Ba5Sb3O [I4/mcm] was studied in r²SCAN+rVV10, where its magnetic moment per atom equals 0.0 μ_B/atom.
Within GGA-PBEsol, SrAg9Zn2 [I4_1/amd] is found to have a magnetic moment per atom of 0.0 μ_B/atom.
α-Al2O3 [R-3c] was studied in HSE06 hybrid DFT, where its magnetic moment per atom equals 0.0 μ_B/atom.
Within r2SCAN meta-GGA, Ta2WCr [Fm-3m] is found to have a magnetic moment per atom of 0.0 μ_B/atom.
Within r2SCAN meta-GGA, ordered Zr0.2Ti0.8Pd [P4/mmm] is found to have a magnetic moment per atom of 0.0 μ_B/atom.
Cs2PuO3 [Cmc2_1] was studied in r2SCAN meta-GGA, where its magnetic moment per atom equals 0.0 μ_B/atom.
RuO(SO4) [C2/c] was studied in r2SCAN meta-GGA, where its magnetic moment per atom equals 0.0 μ_B/atom.
Sr2AlSiBO7 [P21] was studied in r2SCAN meta-GGA, where its magnetic moment per atom equals 0.0 μ_B/atom.
Co2P2O7(110) surface [C2/m] (t_film = 5.0 Å) was studied in HSE06 hybrid DFT, where its magnetic moment per atom equals 0.5 μ_B/atom.
Al9CrO12(BO3)2 [P1] was studied in r²SCAN+U, where its magnetic moment per atom equals 0.1 μ_B/atom.
rutile VO2 [P42/mnm] (spins up-up-down-down) was studied in LDA (VWN), where its magnetic moment per atom equals 0.0 μ_B/atom.
ZrCo4As2 [P42/mnm] was studied in r2SCAN meta-GGA, where its magnetic moment per atom equals 0.0 μ_B/atom.
rhombohedral Cr2S3 was studied in r2SCAN meta-GGA, where its magnetic moment per atom equals 0.0 μ_B/atom.
Within r2SCAN meta-GGA, NbRh [Pmma] is found to have a magnetic moment per atom of 0.0 μ_B/atom.
Within r2SCAN meta-GGA, W2Tc3Al [P4/mmm] is found to have a magnetic moment per atom of 0.0 μ_B/atom.
Within r2SCAN meta-GGA, Er16Ru3Rh3Pt42 [R3m] (remark: 4f moments left out; the magnetic order is undecided) is found to have a magnetic moment per atom of 0.0 μ_B/atom.